According to r2SCAN+U, TiTcO4 (space group P2/c, no. 13) has a volume of the conventional unit cell of 127.3 Å³ and a number of atoms in the cell of 12.
At the DFT (PBE) level, FeSi-type RuSi (space group P213) shows a volume of the conventional unit cell of 106.7 Å³ and a number of formula units Z of 4.